Simulation summary

Calculations on PdPbCl₄ (I-4m2) with r2SCAN shifted to the HSE06 gap+SOC yield a computed onset above band gap of 0.55 eV, an onset of direct absorption at 10 per μm of 4.06 eV, a direct absorption at 589 nm of 0.00 per μm and an efficiency of an ideal solar cell 0.5 μm thick by direct absorption of 4.3 %.

Calculations on RuY₆Cl₁₀ (P-1) with r2SCAN+rVV10 shifted to the HSE06 gap yield a computed onset above band gap of 0.09 eV, an onset of direct absorption at 10 per μm of 1.09 eV, a direct absorption at 589 nm of 10 per μm and an efficiency of an ideal solar cell 0.5 μm thick by direct absorption of 20.1 %.

Calculations on CdIn2Se4 (I-42m) with r2SCAN+rVV10 shifted to the HSE06 gap yield a computed onset above band gap of 0.05 eV, an onset of direct absorption at 10 per μm of 2.96 eV, a direct absorption at 589 nm of 4.2 per μm and an efficiency of an ideal solar cell 0.5 μm thick by direct absorption of 27.2 %.

With r2SCAN+rVV10 shifted to the HSE06 gap, we obtain for Sn₂CaRb₃Br₉ (P-3m1) a computed onset above band gap of 0.10 eV, an onset of direct absorption at 10 per μm of 3.02 eV, a direct absorption at 589 nm of 0.00 per μm and an efficiency of an ideal solar cell 0.5 μm thick by direct absorption of 8.9 %.

With r2SCAN shifted to the HSE06 gap, we obtain for PuSrO₄ (C2/m) a computed onset above band gap of 0.80 eV, an onset of direct absorption at 10 per μm of 2.31 eV, a direct absorption at 589 nm of 0.65 per μm and an efficiency of an ideal solar cell 0.5 μm thick by direct absorption of 13.5 %.

Calculations on CdCs₄P₂ (R-3m) with r2SCAN+rVV10 shifted to the HSE06 gap yield a computed onset above band gap of 0.78 eV, an onset of direct absorption at 10 per μm of 2.47 eV, a direct absorption at 589 nm of 0.17 per μm and an efficiency of an ideal solar cell 0.5 μm thick by direct absorption of 11.5 %.

With r2SCAN+U+rVV10 shifted to the HSE06 gap, we obtain for WBr₂Cl₂ (C2/m) a computed onset above band gap of 0.29 eV, an onset of direct absorption at 10 per μm of 2.44 eV, a direct absorption at 589 nm of 0.023 per μm and an efficiency of an ideal solar cell 0.5 μm thick by direct absorption of 15.0 %.

Calculations on C₁₀H₁₀N₄PtS₄ (P-1) with r2SCAN+rVV10 shifted to the HSE06 gap yield a computed onset above band gap of 0.01 eV, an onset of direct absorption at 10 per μm of 1.03 eV, a direct absorption at 589 nm of 19 per μm and an efficiency of an ideal solar cell 0.5 μm thick by direct absorption of 25.4 %.

With r2SCAN shifted to the HSE06 gap, we obtain for Ca₂LiNSe (P4/mmm) a computed onset above band gap of 0.08 eV, an onset of direct absorption at 10 per μm of 3.52 eV, a direct absorption at 589 nm of 1.6 per μm and an efficiency of an ideal solar cell 0.5 μm thick by direct absorption of 21.0 %.

Calculations on WTa₂O₆ (P4₂/mnm) with r2SCAN+U shifted to the HSE06 gap yield a computed onset above band gap of 0.54 eV and an efficiency of an ideal solar cell 0.5 μm thick by direct absorption of 18.0 %.

With r2SCAN+rVV10 shifted to the HSE06 gap, we obtain for C₁₄H₈N₄S₆ (P-1) a computed onset above band gap of 0.03 eV, an onset of direct absorption at 10 per μm of 3.32 eV, a direct absorption at 589 nm of 0.14 per μm and an efficiency of an ideal solar cell 0.5 μm thick by direct absorption of 23.0 %.

Calculations on Sr4AlRuO8 (Cmmm) with r2SCAN shifted to the HSE06 gap yield a computed onset above band gap of 0.25 eV, an onset of direct absorption at 10 per μm of 2.92 eV, a direct absorption at 589 nm of 0.00 per μm and an efficiency of an ideal solar cell 0.5 μm thick by direct absorption of 7.8 %.

Calculations on MgCdPtO4 (Imma) with r2SCAN shifted to the HSE06 gap yield a computed onset above band gap of 0.70 eV, an onset of direct absorption at 10 per μm of 4.20 eV, a direct absorption at 589 nm of 0.00 per μm and an efficiency of an ideal solar cell 0.5 μm thick by direct absorption of 1.7 %.

Calculations on Sn₂In₂CsBr₇ (Imm2) with r2SCAN+rVV10 shifted to the HSE06 gap yield a computed onset above band gap of 0.00 eV, an onset of direct absorption at 10 per μm of 2.30 eV, a direct absorption at 589 nm of 4.9 per μm and an efficiency of an ideal solar cell 0.5 μm thick by direct absorption of 25.8 %.

Calculations on CuRbSbCl₆ (P1) with r2SCAN+rVV10 shifted to the HSE06 gap yield a computed onset above band gap of 0.05 eV, an onset of direct absorption at 10 per μm of 5.04 eV, a direct absorption at 589 nm of 0.00 per μm and an efficiency of an ideal solar cell 0.5 μm thick by direct absorption of 8.7 %.

Calculations on AuFrPo₂ (P4/mbm) with r2SCAN shifted to the HSE06 gap+SOC yield a computed onset above band gap of 0.75 eV, an onset of direct absorption at 10 per μm of 1.15 eV, a direct absorption at 589 nm of 43 per μm and an efficiency of an ideal solar cell 0.5 μm thick by direct absorption of 2.4 %.

Calculations on Cr₃GaMn₂S₈ (R-3m) with r2SCAN shifted to the HSE06 gap yield a computed onset above band gap of 0.46 eV, an onset of direct absorption at 10 per μm of 2.80 eV, a direct absorption at 589 nm of 0.59 per μm and an efficiency of an ideal solar cell 0.5 μm thick by direct absorption of 18.9 %.

Calculations on Ta₃MoP₆O₂₄ (R3) with r2SCAN+U shifted to the HSE06 gap yield a computed onset above band gap of 0.05 eV, an onset of direct absorption at 10 per μm of 4.57 eV, a direct absorption at 589 nm of 0.00 per μm and an efficiency of an ideal solar cell 0.5 μm thick by direct absorption of 9.1 %.

Calculations on PuRbCl₆ (P-31c) with r2SCAN+rVV10 shifted to the HSE06 gap yield a computed onset above band gap of 0.38 eV, an onset of direct absorption at 10 per μm of 2.88 eV, a direct absorption at 589 nm of 0.00 per μm and an efficiency of an ideal solar cell 0.5 μm thick by direct absorption of 7.7 %.

With r2SCAN+U shifted to the HSE06 gap, we obtain for Pd₂CoK₂O₆ (C2/m) a computed onset above band gap of 0.17 eV, an onset of direct absorption at 10 per μm of 2.71 eV, a direct absorption at 589 nm of 0.00 per μm and an efficiency of an ideal solar cell 0.5 μm thick by direct absorption of 15.1 %.

Calculations on As₄Se₂S₃ (C2/c) with r2SCAN+rVV10 shifted to the HSE06 gap yield a computed onset above band gap of 0.36 eV, an onset of direct absorption at 10 per μm of 2.20 eV and an efficiency of an ideal solar cell 0.5 μm thick by direct absorption of 21.9 %.

Calculations on Cs2SnBr5Cl (I4mm) with r2SCAN+rVV10 shifted to the HSE06 gap yield a computed onset above band gap of 0.49 eV, an onset of direct absorption at 10 per μm of 3.76 eV, a direct absorption at 589 nm of 0.00 per μm and an efficiency of an ideal solar cell 0.5 μm thick by direct absorption of 5.6 %.

Calculations on Nb₄OTe₉I₄ (C2/c) with r2SCAN+rVV10 shifted to the HSE06 gap yield a computed onset above band gap of 0.35 eV, an onset of direct absorption at 10 per μm of 2.01 eV, a direct absorption at 589 nm of 14 per μm and an efficiency of an ideal solar cell 0.5 μm thick by direct absorption of 23.1 %.

With r2SCAN+rVV10 shifted to the HSE06 gap, we obtain for C₁₂H₂₀Ge₂O₂ (P2₁/c) a computed onset above band gap of 1.07 eV, an onset of direct absorption at 10 per μm of 3.96 eV, a direct absorption at 589 nm of 0.00 per μm and an efficiency of an ideal solar cell 0.5 μm thick by direct absorption of 1.5 %.